Simulation summary

Compound	Symmetry	Theory	Result
HfSSe	P3m1	PET-OMat-S+D3(BJ) (machine-learned potential)	conventional cell volume 274.7 Å³; number of formula units Z 4; volume per atom 22.89 Å³
TaNb6Au	Pm-3	HSE06	unit cell volume (Z = 1) 143.5 Å³